Computed values

Ga6Mn6Y (space group #44) by r2SCAN => EFG tensor eigenvalue Vzz for Y 2.49 ×10²¹ V/m², quadrupole asymmetry parameter for yttrium 0.74
C3H7ClFN (space group #14) by r2SCAN+rVV10 => EFG tensor eigenvalue Vzz for N -2.55 ×10²¹ V/m², quadrupole asymmetry parameter for nitrogen 0.41, N quadrupolar coupling magnitude 1.26 MHz, highest N NQR frequency 1.08 MHz, EFG tensor eigenvalue Vzz for Cl 3.50 ×10²¹ V/m², quadrupole asymmetry parameter for chlorine 0.32
Al5CoY (space group #123) by r2SCAN => EFG tensor eigenvalue Vzz for Y -0.17 ×10²¹ V/m², quadrupole asymmetry parameter for yttrium 0.00, EFG tensor eigenvalue Vzz for Co 0.39 ×10²¹ V/m², quadrupole asymmetry parameter for cobalt 0.00, Co quadrupolar coupling magnitude 3.97 MHz, highest Co NQR frequency 0.851 MHz
Mn5Ti6Si (space group #59) by r2SCAN => EFG tensor eigenvalue Vzz for Si 0.61 ×10²¹ V/m², quadrupole asymmetry parameter for silicon 0.80
Zn2MgCaO4 (space group #121) by r2SCAN => EFG tensor eigenvalue Vzz for Ca 1.92 ×10²¹ V/m², quadrupole asymmetry parameter for calcium 0.00, Ca quadrupolar coupling magnitude 1.89 MHz, highest Ca NQR frequency 0.406 MHz, EFG tensor eigenvalue Vzz for Mg -0.60 ×10²¹ V/m², quadrupole asymmetry parameter for magnesium 0.00
Hf2TiZn (space group P4/mmm) by r2SCAN => EFG tensor eigenvalue Vzz for Hf -0.24 ×10²¹ V/m², quadrupole asymmetry parameter for hafnium 0.00, Hf quadrupolar coupling magnitude 19.4 MHz, highest Hf NQR frequency 4.16 MHz, EFG tensor eigenvalue Vzz for Ti 2.95 ×10²¹ V/m², quadrupole asymmetry parameter for titanium 0.00
HoPt2Si (space group Pnma) by r2SCAN => EFG tensor eigenvalue Vzz for Si 1.70 ×10²¹ V/m²
NbOI2Cl (space group C2) by r2SCAN+rVV10 => EFG tensor eigenvalue Vzz for Nb -23.7 ×10²¹ V/m², quadrupole asymmetry parameter for niobium 0.12, Nb quadrupolar coupling magnitude 183 MHz, highest Nb NQR frequency 30.5 MHz, EFG tensor eigenvalue Vzz for O -1.83 ×10²¹ V/m², quadrupole asymmetry parameter for oxygen 0.18
Hf3NiRh2Ga3 (space group P-62m) by r2SCAN => EFG tensor eigenvalue Vzz for Hf 12.3 ×10²¹ V/m², quadrupole asymmetry parameter for hafnium 0.35, Hf quadrupolar coupling magnitude 1000 MHz, highest Hf NQR frequency 211 MHz, EFG tensor eigenvalue Vzz for Ni 4.48 ×10²¹ V/m², quadrupole asymmetry parameter for nickel 0.00
Fe6GaSi (space group P4/mmm) by r2SCAN => EFG tensor eigenvalue Vzz for Ga -1.45 ×10²¹ V/m², quadrupole asymmetry parameter for gallium 0.00, Ga quadrupolar coupling magnitude 6.00 MHz, highest Ga NQR frequency 3.00 MHz, EFG tensor eigenvalue Vzz for Si -0.24 ×10²¹ V/m², quadrupole asymmetry parameter for silicon 0.00
Au2PtSb6 (space group #162) by r2SCAN+rVV10 => EFG tensor eigenvalue Vzz for Sb 5.06 ×10²¹ V/m², quadrupole asymmetry parameter for antimony 0.63, Sb quadrupolar coupling magnitude 66.5 MHz, highest Sb NQR frequency 18.7 MHz
UAg2Tl2Te4 (space group #12) by r2SCAN+rVV10 => EFG tensor eigenvalue Vzz for Tl 4.06 ×10²¹ V/m², quadrupole asymmetry parameter for thallium 0.57, EFG tensor eigenvalue Vzz for Ag -0.93 ×10²¹ V/m², quadrupole asymmetry parameter for silver 0.62
Ni2Zr9P4 (space group #127) by r2SCAN => EFG tensor eigenvalue Vzz for Ni 0.67 ×10²¹ V/m², quadrupole asymmetry parameter for nickel 0.10, Ni quadrupolar coupling magnitude 2.62 MHz, highest Ni NQR frequency 1.31 MHz, EFG tensor eigenvalue Vzz for P 0.73 ×10²¹ V/m², quadrupole asymmetry parameter for phosphorus 0.59
Ti2CrCo (space group P4/mmm) by r2SCAN => EFG tensor eigenvalue Vzz for Ti 0.60 ×10²¹ V/m², quadrupole asymmetry parameter for titanium 0.53, Ti quadrupolar coupling magnitude 3.55 MHz, highest Ti NQR frequency 0.739 MHz, EFG tensor eigenvalue Vzz for Cr -2.49 ×10²¹ V/m², quadrupole asymmetry parameter for chromium 0.00
MoTe2 (space group #187) by r2SCAN+rVV10 => EFG tensor eigenvalue Vzz for Mo -6.91 ×10²¹ V/m², quadrupole asymmetry parameter for molybdenum 0.00, Mo quadrupolar coupling magnitude 3.68 MHz, highest Mo NQR frequency 1.10 MHz, EFG tensor eigenvalue Vzz for Te -20.6 ×10²¹ V/m², quadrupole asymmetry parameter for tellurium 0.00
NaCo2(SO3)2(OH)·H2O (space group #2) by r2SCAN+U+rVV10 => EFG tensor eigenvalue Vzz for Na -1.25 ×10²¹ V/m², quadrupole asymmetry parameter for sodium 0.29, Na quadrupolar coupling magnitude 3.15 MHz, highest Na NQR frequency 1.60 MHz
AgNi3Sr2Sb4 (space group #115) by r2SCAN => EFG tensor eigenvalue Vzz for Sr 1.44 ×10²¹ V/m², quadrupole asymmetry parameter for strontium 0.50, Sr quadrupolar coupling magnitude 10.7 MHz, highest Sr NQR frequency 1.74 MHz, EFG tensor eigenvalue Vzz for Ag -0.60 ×10²¹ V/m², quadrupole asymmetry parameter for silver 0.00
LaOSe (space group #64) by r2SCAN => EFG tensor eigenvalue Vzz for La 8.84 ×10²¹ V/m², quadrupole asymmetry parameter for lanthanum 0.46, La quadrupolar coupling magnitude 44.0 MHz, highest La NQR frequency 9.23 MHz, EFG tensor eigenvalue Vzz for O 0.73 ×10²¹ V/m², quadrupole asymmetry parameter for oxygen 0.88
ZnCu2Zr (space group #194) by r2SCAN => EFG tensor eigenvalue Vzz for Zr -3.24 ×10²¹ V/m², quadrupole asymmetry parameter for zirconium 0.00, Zr quadrupolar coupling magnitude 13.8 MHz, highest Zr NQR frequency 4.14 MHz, EFG tensor eigenvalue Vzz for Cu 0.61 ×10²¹ V/m², quadrupole asymmetry parameter for copper 0.00
Ag2NaRbCl4 (space group #23) by r2SCAN+rVV10 => EFG tensor eigenvalue Vzz for Rb -0.34 ×10²¹ V/m², quadrupole asymmetry parameter for rubidium 0.66, Rb quadrupolar coupling magnitude 1.10 MHz, highest Rb NQR frequency 0.586 MHz, EFG tensor eigenvalue Vzz for Na 0.26 ×10²¹ V/m², quadrupole asymmetry parameter for sodium 0.86
Ir2RuFe (space group #123) by r2SCAN => EFG tensor eigenvalue Vzz for Fe -2.30 ×10²¹ V/m², quadrupole asymmetry parameter for iron 0.00, EFG tensor eigenvalue Vzz for Ru -2.22 ×10²¹ V/m², quadrupole asymmetry parameter for ruthenium 0.00, Ru quadrupolar coupling magnitude 24.7 MHz, highest Ru NQR frequency 7.41 MHz
BiBa4SbO (space group #63) by r2SCAN+rVV10 => EFG tensor eigenvalue Vzz for Bi -8.79 ×10²¹ V/m², quadrupole asymmetry parameter for bismuth 0.88, Bi quadrupolar coupling magnitude 89.7 MHz, highest Bi NQR frequency 14.0 MHz, EFG tensor eigenvalue Vzz for Sb -5.04 ×10²¹ V/m², quadrupole asymmetry parameter for antimony 0.75
GaInRh (space group #62) by r2SCAN => EFG tensor eigenvalue Vzz for Ga -5.06 ×10²¹ V/m², quadrupole asymmetry parameter for gallium 0.66, Ga quadrupolar coupling magnitude 20.9 MHz, highest Ga NQR frequency 11.2 MHz
Sc6As3Se2S (space group #12) by r2SCAN => EFG tensor eigenvalue Vzz for Se 0.83 ×10²¹ V/m², quadrupole asymmetry parameter for selenium 0.97, EFG tensor eigenvalue Vzz for S 0.54 ×10²¹ V/m², quadrupole asymmetry parameter for sulfur 0.53, S quadrupolar coupling magnitude 0.904 MHz, highest S NQR frequency 0.473 MHz
SnNiO3 (space group #161) by r2SCAN+U => EFG tensor eigenvalue Vzz for O 6.07 ×10²¹ V/m², quadrupole asymmetry parameter for oxygen 0.63, O quadrupolar coupling magnitude 3.76 MHz, highest O NQR frequency 1.06 MHz
FeCo4Ni8 (space group C2/m) by r2SCAN => EFG tensor eigenvalue Vzz for Fe 1.33 ×10²¹ V/m², quadrupole asymmetry parameter for iron 0.39
Sc3As (space group Cmcm) by r2SCAN => EFG tensor eigenvalue Vzz for As -5.10 ×10²¹ V/m², quadrupole asymmetry parameter for arsenic 0.80, As quadrupolar coupling magnitude 38.4 MHz, highest As NQR frequency 21.1 MHz
Rh2ThSi2 (space group #139) by r2SCAN => EFG tensor eigenvalue Vzz for Si 1.48 ×10²¹ V/m², quadrupole asymmetry parameter for silicon 0.00
Au2Ag3Sc3 (space group #189) by r2SCAN => EFG tensor eigenvalue Vzz for Sc 2.87 ×10²¹ V/m², quadrupole asymmetry parameter for scandium 0.45, Sc quadrupolar coupling magnitude 15.3 MHz, highest Sc NQR frequency 3.21 MHz, EFG tensor eigenvalue Vzz for Ag 11.8 ×10²¹ V/m², quadrupole asymmetry parameter for silver 0.05
InCd3La4 (space group #166) by r2SCAN => EFG tensor eigenvalue Vzz for In -0.66 ×10²¹ V/m², quadrupole asymmetry parameter for indium 0.00, In quadrupolar coupling magnitude 12.3 MHz, highest In NQR frequency 2.04 MHz
ZnMoZr6 (space group #139) by r2SCAN => EFG tensor eigenvalue Vzz for Mo -4.14 ×10²¹ V/m², quadrupole asymmetry parameter for molybdenum 0.00, Mo quadrupolar coupling magnitude 2.20 MHz, highest Mo NQR frequency 0.661 MHz, EFG tensor eigenvalue Vzz for Zn -0.02 ×10²¹ V/m²
CrPd9Sn2 (space group P4/mmm) by r2SCAN => EFG tensor eigenvalue Vzz for Cr 0.50 ×10²¹ V/m², quadrupole asymmetry parameter for chromium 0.00, Cr quadrupolar coupling magnitude 1.82 MHz, highest Cr NQR frequency 0.912 MHz, EFG tensor eigenvalue Vzz for Sn -0.38 ×10²¹ V/m², quadrupole asymmetry parameter for tin 0.00